Simulation summary

Within r²SCAN, 6-MnP₄ is found to have a K0 of 144 GPa.
TlCoTe2 [P-3m1] was studied in r²SCAN, where its K0 equals 50 GPa.
Within GGA-PBEsol, Y2S3 [P21/m] (on the lattice of Bi2S3) is found to have a K0 of 21 GPa.
Within r²SCAN, Cr3 Rh7 [Amm2, no. 38] is found to have a K0 of 214 GPa.
Within r²SCAN, YFe2OsB2 [R-3m] is found to have a K0 of 194 GPa.
B12 Cl1 H12 Rb3 [R-3m, no. 166] was studied in r²SCAN, where its K0 equals 18 GPa.
Within r²SCAN, Ag1 Ti2 V1 [P4/mmm, no. 123] is found to have a K0 of 114 GPa.
Rh2Sn3S3 [R-3] was studied in r²SCAN, where its K0 equals 104 GPa.